Simulation summary

formula & space group & functional & result \\
\hline
Nb12Sn2GeSb & Fm-3 & r2SCAN meta-GGA & volume of the unit cell (Z = 4) 1165 Å³ \\
La3P2Te & Immm & WC & conventional cell volume 347.5 Å³; number of formula units Z 2 \\
CsZrBr3 & P-6m2 & r²SCAN+rVV10 & cell volume (Z = 2) 324.3 Å³ \\
CuSeO4·5H2O & P-1 & r²SCAN+U+rVV10 & cell volume 365.4 Å³; number of formula units Z 2 \\